First-principles data

| Formula | Symmetry | Functional | Remark | Result |
|---|---|---|---|---|
| ScO2 | I41/amd | PBEsol | - | conventional cell volume 164.3 Å³; number of atoms in the cell 12 |
| CsNb2HO5 | Pna21 | PBE0 | - | conventional cell volume 571.3 Å³; number of formula units Z 4 |
| Cr2Tl | No. 139 | mBEEF | - | conventional cell volume 87.65 Å³; number of formula units Z 2 |
| RbFePBr | No. 9 | PBEsol | doubtful | conventional cell volume (16 atoms) 423.1 Å³ |
| LuAg2GaO4 | No. 12 | PBE | - | conventional cell volume 226.6 Å³; number of formula units Z 2; volume per atom 14.16 Å³ |
| VSi2 | I4/mmm | optB88-vdW | - | conventional cell volume 78.83 Å³; number of atoms in the cell 6; volume per atom 13.14 Å³ |
| Li2NpMo2O10 | No. 2 | r²SCAN+U | - | conventional cell volume 225.6 Å³; number of formula units Z 1 |
| columbite-type CaNb2O6 | - | BLYP | - | conventional cell volume 484.6 Å³; number of atoms in the cell 36; volume per atom 13.46 Å³ |